First-principles data

TaCo3 (R-3m, no. 166), (01-12) surface plane, 2 Co termination above TaCo by r2SCAN -> vacuum work function 4.9 eV
ordered Ta0.5Nb0.5 (P42/mmc, no. 131), (111) surface plane by r2SCAN -> vacuum work function 3.7 eV
Ba2MgAu (R3m, no. 160), (11-20) surface plane, 14.2 Å film by vdW-DF-C09 -> vacuum work function 1.7 eV
Rh2Te (I4/mmm, no. 139), (101) surface plane by r2SCAN -> vacuum work function 4.5 eV
NiRh2Se4 (C2/m, no. 12), (100) surface plane, 2 Se termination above Rh by r2SCAN -> vacuum work function 5.7 eV
Pd3Se2 (R32, no. 155), (11-20) surface plane, Pd termination above 2 Pd by r2SCAN -> vacuum work function 4.6 eV
V8Co (R-3, no. 148), (3-1-21) surface plane by r2SCAN -> vacuum work function 3.8 eV
Hf3B4 (Immm, no. 71), (101) surface plane, B termination above Hf and B by r2SCAN -> vacuum work function 4.6 eV
Ir3Si7 (Im-3m, no. 229), (110) surface plane, IrSi termination above Si by r2SCAN -> vacuum work function 4.9 eV
ZrFe5P3 (Pnma), (100) surface, ending in ZrFe over Fe by r2SCAN -> vacuum work function 3.3 eV
SrPdAl3 (I4mm, no. 107), (100) surface plane, 13.0 Å film by r2SCAN -> vacuum work function 3.8 eV
Sc5Si4 (Cmce), (401) surface by r2SCAN -> vacuum work function 3.9 eV
La3ZnO (Imma, no. 74), (110) surface plane, half a plane of O termination above La by r²SCAN+rVV10 -> vacuum work function 3.2 eV
Co2Be (Pnma, no. 62), (012) surface plane by r2SCAN -> vacuum work function 4.9 eV
Na4AuTl (Fmmm), (010) surface, ending in half a plane of Na over Na2Tl2 by r2SCAN -> vacuum work function 2.6 eV
YPd2Ga (Pnma, no. 62), (110) surface plane, 7.6 Å film by HSE06 -> vacuum work function 3.9 eV